Computed values

r²SCAN+rVV10 gives CsMn2Be2As3 [R-3m, rhombohedral] a cell volume V (hexagonal axes, 24 atoms) of 505.7 Å³.
r²SCAN predicts that Sr4PdCuZn2 [P-6] has a cell volume V of 795.0 Å³, a number of formula units Z of 3 and a volume per atom of 33.12 Å³.
GGA-PBE gives Na2CO3 [P6_3/mmc, hexagonal] a cell volume V of 152.7 Å³ and a number of atoms in the cell of 12.
LDA gives CdSiP2 [I-42d, tetragonal] a cell volume V of 326.4 Å³ and a number of formula units Z of 4.
r²SCAN gives Mn5CoPd3Pt [P4mm] a cell volume V of 144.3 Å³, a number of formula units Z of 1 and a volume per atom of 14.43 Å³.
GGA-PBEsol gives Nb2C [P4_2/mnm, tetragonal] a cell volume V of 83.87 Å³ and a number of atoms in the cell of 6.
PET-OMat-S (machine-learned potential) gives Pt4B3 [C2/c, monoclinic] a cell volume V (28 atoms) of 343.6 Å³.
MACE-MPA-0 (machine-learned potential) predicts that Th2FeN3 [Immm, orthorhombic] has a cell volume V (12 atoms) of 171.6 Å³ and a volume per atom of 14.30 Å³.
LAK gives Cd4SnSiO8 [P2/m] a cell volume V (14 atoms) of 171.5 Å³.
GGA-PBE gives Sc2Al3BN6 [P3m1, trigonal] a cell volume V of 134.6 Å³, a number of formula units Z of 1 and a volume per atom of 11.21 Å³.
LDA gives PbHgSeTe [P3m1, trigonal] a cell volume V (4 atoms) of 138.8 Å³.
r²SCAN gives Ti6Ru8Sb3 [P3m1] a cell volume V (Z = 1) of 265.2 Å³.